Calculated properties

Crystal, Symmetry, Theory, Result
ordered TlI₀.₇₅Cl₀.₂₅, Cm, rVV10, compression modulus 19 GPa
Ca2PaF11, Ibam, r2SCAN, volume 17.2 Å³/atom
hexagonal Bi₂Ge₂Te₅, -, r2SCAN+rVV10, EFG V_zz (Bi) 2.92 ×10²¹ V/m²; asymmetry parameter of the electric field gradient at Bi 0.00; absolute value of the nuclear quadrupole coupling constant of bismuth 29.8 MHz; max. NQR freq. (Bi) 4.97 MHz; EFG V_zz (Ge) 0.23 ×10²¹ V/m²; asymmetry parameter of the electric field gradient at Ge 0.00
NbScSi₂O₈, I-4m2, r2SCAN, rms vibrational amplitude of scandium in the c direction at 298 K 0.059 Å; rms thermal displacement of Sc atoms normal to the c axis at 298 K 0.057 Å; rms vibrational amplitude of niobium in the c direction at 298 K 0.047 Å; rms thermal displacement of Nb atoms normal to the c axis at 298 K 0.050 Å; rms vibrational amplitude of silicon in the c direction at 298 K 0.047 Å; rms thermal displacement of Si atoms normal to the c axis at 298 K 0.056 Å
CuYSeS, P3m1, r2SCAN, largest longitudinal piezoelectric stress constant 0.34 C m⁻²; longitudinal piezoelectric d constant maximised over direction 4.1 pC/N; maximum shear piezoelectric coefficient d 8.1 pC/N; hydrostatic charge coefficient d_h (absolute value) 0.9 pC/N; maximum g_33 over all directions 30.8 mV m/N; highest electromechanical coupling constant K² (thickness mode) 0.7 %
copper nickel fluoride Cu₂NiF₅, Cmcm, r2SCAN+U, Cu-projected mean phonon frequency 157 cm-1; Ni-projected mean phonon frequency 229 cm-1; F-projected mean phonon frequency 265 cm-1
strontium yttrium palladium oxide Sr₂YPdO₆, P2₁/c, r2SCAN, Pd atomic magnetic moment μ(Pd) 0.32 μ_B
Ga₂Tl₂Sb₂O₇, P-3m1, r2SCAN, convex hull distance ΔE_hull 25 meV per atom; cohesive energy 4.20 eV atom⁻¹; ρ_calc 6.15 g/cm^3; SOC-corrected formation energy -1.484 eV atom⁻¹